Simulation summary

According to PBEsol, ordered Mg0.5Zn0.5SnO3 in R3, no. 146 has a cell volume V (hexagonal axes) of 341.7 Å³, a number of atoms in the cell of 30 and a volume per atom of 11.39 Å³. According to r²SCAN, SrLaAsS in F-43m, no. 216 has a cell volume V (64 atoms) of 1860 Å³. According to PET-OMat-S (machine-learned potential), Mg2Pd2Zn in Immm, no. 71 has a cell volume V (10 atoms) of 175.7 Å³. At the r²SCAN level, ScCo2As in Fm-3m, no. 225 shows a cell volume V (Z = 4) of 209.3 Å³. According to PBEsol+D3, monoclinic InSe in C2/m has a cell volume V (Z = 4) of 199.1 Å³ and a volume per atom of 24.89 Å³. At the r²SCAN+U+rVV10 level, RbTl2VCl5 in Immm, no. 71 shows a cell volume V of 522.7 Å³ and a number of atoms in the cell of 18. According to r²SCAN, Hf3Se4 in P63/m, no. 176 has a cell volume V (Z = 2) of 340.6 Å³. At the HSE06 level, HgZnO2 in R3m shows a cell volume V (hexagonal axes) of 345.6 Å³ and a number of atoms in the cell of 24. At the r²SCAN level, ZnAl4P4S in R3m shows a cell volume V (hexagonal axes) of 611.3 Å³ and a number of atoms in the cell of 30. At the r²SCAN level, V4ZnC2P in P-6m2, no. 187 shows a cell volume V of 91.76 Å³ and a number of formula units Z of 1. According to CHGNet 0.3.0 (machine-learned potential), Cu3AsSe4 in I-42m has a cell volume V (Z = 2) of 352.6 Å³ and a volume per atom of 22.04 Å³. At the PBEsol level, SrNiO3 in Pm-3m shows a cell volume V (Z = 1) of 54.01 Å³ and a volume per atom of 10.80 Å³. At the r²SCAN+rVV10 level, AlAsS4 in I-4 shows a cell volume V of 280.2 Å³ and a number of atoms in the cell of 12. According to PBEsol, Ba2VO3H in Immm (remark: doubtful: it relaxed to a cell whose proportions differ from the given one's by over 8%) has a cell volume V of 201.5 Å³ and a number of atoms in the cell of 14. According to r²SCAN, lanthanum dialuminide (LaAl2) in P6/mmm, no. 191 has a cell volume V of 77.07 Å³ and a number of formula units Z of 1. At the r²SCAN level, MgPd2Tl in Fm-3m, no. 225 shows a cell volume V (Z = 4) of 275.0 Å³.